First-principles data

Within DFT-r2SCAN, π-gadolinium borate (C2/c) is found to have a cell volume (Z = 12) of 679.2 Å³.

Within r2SCAN+rVV10, zinc telluride (ZnTe) (Im-3) is found to have a cell volume of 1846 Å³ and a number of formula units Z of 12.

PbGaO4B (Pnma) was studied in DFT-r2SCAN, where its cell volume (Z = 4) equals 344.1 Å³.

Ni2Ta3 (I4/mmm) was studied in DFT-r2SCAN, where its cell volume equals 150.6 Å³, its number of atoms in the cell equals 10 and its volume per atom equals 15.06 Å³.

Within MACE-MPA-0+D3(BJ) (machine-learned potential), Zn2CdMgO4 (Pm) is found to have a cell volume of 104.4 Å³ and a number of formula units Z of 1.

Within DFT-PBE, ordered Ga0.25Al0.75N (Cm) is found to have a cell volume (16 atoms) of 174.6 Å³ and a volume per atom of 10.91 Å³.

Within PET-MAD-S 1.6 (machine-learned potential), NaCaTa2N4 (P2/m) is found to have a cell volume (8 atoms) of 95.17 Å³ and a volume per atom of 11.90 Å³.

Ti2Ag (P63/mmc) was studied in MACE-MPA-0 (machine-learned potential), where its cell volume equals 106.0 Å³, its number of atoms in the cell equals 6 and its volume per atom equals 17.66 Å³.

Within DFT-r2SCAN, Ru2ZrHfN4 (P2/m) is found to have a cell volume of 84.38 Å³ and a number of formula units Z of 1.

Within vdW-DF3-opt1, BiY2O2 (I4/mmm) is found to have a cell volume (10 atoms) of 197.0 Å³.

CaSr2O3 (P-3m1) was studied in r2SCAN+rVV10, where its cell volume (6 atoms) equals 95.04 Å³.

Within vdW-DF3-opt1, Au2Cs3I (Immm) is found to have a cell volume of 575.3 Å³ and a number of atoms in the cell of 12.

C12H8O4S4 (C2221) was studied in rVV10, where its cell volume (112 atoms) equals 1207 Å³ and its volume per atom equals 10.78 Å³.

Within optB86b-vdW, Pt2NiNb (Pmmn) is found to have a cell volume (8 atoms) of 117.2 Å³.

Within DFT-r2SCAN, VTiN (P4/nmm) is found to have a cell volume (Z = 2) of 65.88 Å³.

CdRh2Pt (Cmmm) was studied in vdW-DF2, where its cell volume (8 atoms) equals 139.2 Å³.

In2PSb (P-4m2) was studied in PET-MAD-S 1.6 (machine-learned potential), where its cell volume equals 120.2 Å³ and its number of formula units Z equals 1.

Ru3MoSi2 (P4/mmm) was studied in DFT-r2SCAN, where its cell volume equals 78.32 Å³ and its number of formula units Z equals 1.

Within DFT-r2SCAN, AgOsTaO6 (P312) is found to have a cell volume of 113.7 Å³ and a number of formula units Z of 1.

AgSr2 (I4/mcm) was studied in DFT-PBEsol, where its cell volume (Z = 4) equals 433.3 Å³.

Within HISS+SOC, TlRb2I3 (Immm) is found to have a cell volume of 577.1 Å³ and a number of atoms in the cell of 12.

Within MEAM (force field), Cr6Fe7 (R-3m) is found to have a cell volume (hexagonal axes, 39 atoms) of 477.3 Å³.

BaMgOPo (P63mc) was studied in DFT-HSE06, where its cell volume (8 atoms) equals 227.8 Å³.

Within DFT-PBEsol, TaZr2Hf3C4N2 (Pmma) is found to have a cell volume of 284.4 Å³ and a number of formula units Z of 2.